Compound & Symmetry & Functional & Result \\
\hline
PuCoBaO5 & C2/c & hybrid DFT (HSE06) & magnitude of the largest Co magnetic moment within atomic spheres 2.46 μ_B; magnitude of the largest Pu magnetic moment within atomic spheres 2.25 μ_B; magnitude of the largest O magnetic moment within atomic spheres 0.11 μ_B \\
Pa2LiCs2Se6 & C2/m & hybrid DFT (HSE06) & magnitude of the largest Pa magnetic moment within atomic spheres 0.49 μ_B \\
Tutton salt Tl2Cu(SO4)2·6H2O & - & hybrid DFT (HSE06) & magnitude of the largest Cu magnetic moment within atomic spheres 0.80 μ_B \\
NiSnF6 & R-3 & hybrid DFT (HSE06) & magnitude of the largest Ni magnetic moment within atomic spheres 1.77 μ_B \\
UHg2TlF6 & Fm-3m & hybrid DFT (HSE06) & magnitude of the largest U magnetic moment within atomic spheres 0.86 μ_B \\
NaTi5Se8 & C2/m & hybrid DFT (HSE06) & magnitude of the largest Ti magnetic moment within atomic spheres 0.83 μ_B \\
VCuO3F & P-1 & hybrid DFT (HSE06) & magnitude of the largest Cu magnetic moment within atomic spheres 0.77 μ_B \\
KBr2F8 & C2/m & hybrid DFT (HSE06) & magnitude of the largest Br magnetic moment within atomic spheres 0.14 μ_B \\